Hf2NbInC [P4/mmm] / HSE06 / unit cell volume: 88.12 Å³ / number of formula units Z: 1
orthorhombic GaAl2P3 [Imm2, No. 44] / PBEsol / unit cell volume (Z = 2): 243.9 Å³
MgGeN2 [P3m1] / PW91 / unit cell volume (4 atoms): 50.38 Å³
InTe [P-6m2] / r2SCAN+rVV10 / unit cell volume: 286.2 Å³ / number of formula units Z: 4 / volume per atom: 35.77 Å³
tetragonal TaRhPd [I4mm, No. 107] / r2SCAN / unit cell volume (Z = 2): 93.36 Å³
tetragonal GaAl4As2Bi3 [I-4m2, No. 119] / PBEsol / unit cell volume: 561.1 Å³ / number of formula units Z: 2
hcp Li [P63/mmc, No. 194] / PBEsol / unit cell volume: 40.13 Å³ / number of atoms in the cell: 2
Y2ZnIn [Fm-3m] / PBEsol / unit cell volume: 381.5 Å³ / number of atoms in the cell: 16
rhombohedral KCuCl2 [R-3m, No. 166] / SevenNet-l3i5 (machine-learned potential) / unit cell volume (hexagonal axes): 462.0 Å³ / number of atoms in the cell: 12
TaWAu8 [Cmmm] / HSE06 / unit cell volume: 344.0 Å³ / number of formula units Z: 2
ilmenite-type ZnSnO3 [R-3] / PBEsol / unit cell volume (hexagonal axes, Z = 6): 341.2 Å³ / volume per atom: 11.37 Å³
stannite-type Ag2ZnSnS4 / r2SCAN / unit cell volume: 366.7 Å³ / number of atoms in the cell: 16